SrPd₂Ga₃ (P6/mmm, no. 191) | r2SCAN | plasma frequency ω_p 5.69 eV | rms Fermi velocity ⟨v_F²⟩^(1/2) 6.89 ×10⁵ m/s | product of resistivity and mean free path 11.5 ×10⁻¹⁶ Ω m² | minimum plasma frequency 5.44 eV | Drude plasma energy (maximum over directions) 5.81 eV | ρ_0λ along the best axis 11.0 ×10⁻¹⁶ Ω m²